Q: What does r²SCAN give for Al2Mg9P8 (Cc)?
A: The magnetic moment is 0.00 μB/formula unit.

Q: What does r²SCAN give for Cu3Sc2 (Cmcm)?
A: The magnetic moment is 0.00 μB/formula unit.

Q: What does r2SCAN+SOC give for CrC2 (P6/mmm) (remark: not the ground state)?
A: The total spin moment is 2.40 μB/formula unit.

Task: estimate the r²SCAN result for TlPd2Sc (Fm-3m).
Answer: magnetic moment 0.00 μB/formula unit

Task: estimate the r²SCAN result for tetragonal perovskite TcSrO3.
Answer: magnetic moment per formula unit 0.00 μB

Q: What does r2SCAN+U give for AlV2O4 (Cm)?
A: The net magnetic moment is 0.00 μB/formula unit.

Q: What does r²SCAN give for KClF6 (R-3m)?
A: The magnetic moment is 0.00 μB per formula unit.

Task: estimate the B3LYP result for Cr5Si3 (I4/mcm).
Answer: net magnetic moment 0.43 μB/formula unit

Q: What does r²SCAN give for LiGe (R-3m)?
A: The net magnetic moment is 0.00 μB per formula unit.

Q: What does r²SCAN give for AuO (F-43m)?
A: The magnetic moment is 0.00 μB per formula unit.

Task: estimate the r²SCAN result for trigonal yttrium oxide fluoride.
Answer: total spin moment per formula unit 0.00 μB

Task: estimate the r2SCAN+rVV10 result for Si3Te4 (R-3m).
Answer: magnetic moment 0.00 μB/formula unit